| crystal | space group | method | result |
|---|---|---|---|
| TaNbPt14 | P4/mmm | r²SCAN | Ta 5d electron count per atom (filled states) 3.7; tantalum 5d band centre (filled states only, Fermi level at zero) -4.07 eV; Nb 4d electron count per atom (filled states) 4.0; niobium 4d band centre (filled states only, Fermi level at zero) -3.92 eV; Pt 5d electron count per atom (filled states) 8.9; platinum 5d band centre (filled states only, Fermi level at zero) -3.54 eV |
| tetragonal CaSbS2F | P4/nmm, #129 | r²SCAN+rVV10 | Sb 5s electron count per atom (filled states) 1.8; occupied Sb 5s band centre relative to the VBM -9.09 eV; Sb 5p electron count per atom (filled states) 2.0; occupied Sb 5p band centre relative to the VBM -4.34 eV; S 3p electron count per atom (filled states) 4.8; occupied S 3p band centre relative to the VBM -3.19 eV |
| tetragonal CaAu2F8 | I422, #97 | r²SCAN | Au 5d electron count per atom (filled states) 8.6; occupied Au 5d band centre relative to the VBM -2.76 eV; F 2p electron count per atom (filled states) 5.6; occupied F 2p band centre relative to the VBM -2.95 eV |
| LaMnB4 | Pbam | r²SCAN | B 2p electron count per atom (filled states) 2.5; boron 2p band centre (filled states only, Fermi level at zero) -4.01 eV |
| RhPdZnGa | P4mm | r²SCAN | Rh 4d electron count per atom (filled states) 8.6; rhodium 4d band centre (filled states only, Fermi level at zero) -2.91 eV; Pd 4d electron count per atom (filled states) 9.4; palladium 4d band centre (filled states only, Fermi level at zero) -3.78 eV; Zn 3d electron count per atom (filled states) 10; zinc 3d band centre (filled states only, Fermi level at zero) -7.61 eV |
| orthorhombic Sc5Ni6Al | Immm, #71 | r²SCAN | Sc 3d electron count per atom (filled states) 2.0; scandium 3d band centre (filled states only, Fermi level at zero) -2.29 eV; Ni 3d electron count per atom (filled states) 8.9; nickel 3d band centre (filled states only, Fermi level at zero) -2.13 eV; Al 3p electron count per atom (filled states) 2.7; aluminum 3p band centre (filled states only, Fermi level at zero) -3.32 eV |
| monoclinic CsAuSnS3 | C2/m, #12 | r²SCAN+rVV10 | Sn 5p electron count per atom (filled states) 2.0; S 3p electron count per atom (filled states) 4.7; occupied S 3p band centre relative to the VBM -2.28 eV |
| cubic Ca4SiP4 | P-43n, #218 | r²SCAN | Si 3p electron count per atom (filled states) 2.6; P 3p electron count per atom (filled states) 4.6; occupied P 3p band centre relative to the VBM -1.61 eV |